Calculated properties

r2SCAN meta-GGA predicts that Sn 3d in SnGe3Te4 (R3m) (reference: white tin, in space group 141) has an E_B referred to the valence-band maximum (VBM) of 485.79 eV, a shift in binding energy of 0.89 eV, an initial-state BE shift of 0.49 eV and a final-state contribution to the CLS of 0.40 eV. r²SCAN+rVV10 gives Na3Np2PuSe6 (C2/m) an E_above_hull of 0.0 meV atom⁻¹, a cohesive energy of the solid of 4.51 eV/atom, a crystallographic density D_x of 6.59 g/cm^3 and a formation energy per atom including spin-orbit coupling of -1.711 eV/atom.